| compound | symmetry | theory | remark | magnetic moment [μB/formula unit] |
|---|---|---|---|---|
| Ca2 Ir1 O6 Zn1 | P21/c | r2SCAN | - | 0.00 |
| Fe2 Mo1 N1 Sc1 | P4/mmm | mBEEF | not the ground state | 4.11 |
| V4Os2BeGa | Pm | r2SCAN | - | 0.00 |
| low-temperature 4H-SrMnO3 | - | r2SCAN+U | - | 0.00 |
| CoSeO3·H2O | P21/c | r2SCAN+U+rVV10 | - | 0.00 |
| Fe2 Ir5 Ni3 | C2/m | r2SCAN | - | 0.00 |
| Ge1 Li3 O4 Rb1 | P-1 | r2SCAN | - | 0.00 |
| Cs1 Cu1 O8 S2 | C2/m | r2SCAN+U | - | 0.00 |